Simulation summary

Calculations on trigonal Sr2Mg12Mn4Rh9Pd8 (space group P-3m1) (orbitals: Mg Mn Pd Rh Sr) with r²SCAN+rVV10 yield a Mg-s character of the states at the Fermi energy in an isolated layer of 10 %, a Mn-s character of the states at the Fermi energy in an isolated layer of 3 %, a Mn-d fraction of N(EF) for the isolated layer of 8 %, a Pd-s character of the states at the Fermi energy in an isolated layer of 7 %, a Pd-d fraction of N(EF) for the isolated layer of 6 % and a Rh-s character of the states at the Fermi energy in an isolated layer of 6 %.